{"formula": "Mo3Te4", "sg": "R-3", "xc": "r2SCAN+rVV10", "unit cell volume (hexagonal axes) [Å³]": 1074, "number of atoms in the cell": 42}